Simulation summary

Q: What does r²SCAN give for GeRuSiO6 (P1)?
A: The unit cell volume (Z = 8) is 802.8 Å³ and the volume per atom is 11.15 Å³.

Q: What does r²SCAN give for monoclinic Mn8Ni9Al18Bi intermetallic (C2/m)?
A: The unit cell volume is 961.9 Å³ and the number of atoms in the cell is 72.

Task: estimate the r²SCAN result for tetragonal Zn4Se3S (I-42m).
Answer: unit cell volume 350.4 Å³ and number of formula units Z 2

Q: What does HSE give for tetragonal Au5Zn3 intermetallic (P4/mmm)?
A: The unit cell volume (Z = 1) is 130.4 Å³ and the volume per atom is 16.30 Å³.

Q: What does HSE give for trigonal PdTe2 (palladium ditelluride) (P-3m1)?
A: The unit cell volume is 73.28 Å³, the number of atoms in the cell is 3 and the volume per atom is 24.43 Å³.

Q: What does r2SCAN+rVV10 give for orthorhombic AgLa3Sb2Te2 (I2_12_12_1)?
A: The unit cell volume (32 atoms) is 976.3 Å³ and the volume per atom is 30.51 Å³.

Task: estimate the GGA-PBE result for orthorhombic erbium nickel germanide Er3NiGe2 (Pnma).
Answer: unit cell volume (24 atoms) 521.3 Å³ and volume per atom 21.72 Å³

Task: estimate the GGA-PBEsol result for Ba2IrPtS6 (Fm-3m).
Answer: unit cell volume 860.8 Å³ and number of atoms in the cell 40

Q: What does PET-OMat-S (machine-learned potential) give for monoclinic hafnium nickel titanium silicide HfNiTi2Si4 (Pm)?
A: The unit cell volume is 123.0 Å³ and the number of atoms in the cell is 8.

Q: What does r²SCAN give for rhombohedral ZrSc3C3O (R-3m)?
A: The unit cell volume (hexagonal axes) is 643.2 Å³, the number of atoms in the cell is 48 and the volume per atom is 13.40 Å³.

Q: What does SevenNet-0 (machine-learned potential) give for tetragonal TiK2FCl4 (P4/mmm)?
A: The unit cell volume is 220.3 Å³, the number of atoms in the cell is 8 and the volume per atom is 27.53 Å³.

Task: estimate the r2SCAN+D3(BJ) result for triclinic C4H12Br6O4Ta2 (P-1).
Answer: unit cell volume (28 atoms) 411.0 Å³

Task: estimate the rev-vdW-DF2 result for monoclinic tin cadmium oxide SnCdO2 (Cm).
Answer: unit cell volume (Z = 4) 258.7 Å³

Q: What does r²SCAN give for BaMg9Zn2 (I41/amd)?
A: The unit cell volume (48 atoms) is 1133 Å³.

Task: estimate the PET-MAD-S 1.6 (machine-learned potential) result for rhombohedral YAu4Zn3 intermetallic (R-3m).
Answer: unit cell volume (hexagonal axes) 430.6 Å³, number of formula units Z 3 and volume per atom 17.94 Å³

Q: What does HSE give for cubic ErMnCo4 intermetallic (F-43m)?
A: The unit cell volume (24 atoms) is 347.0 Å³ and the volume per atom is 14.46 Å³.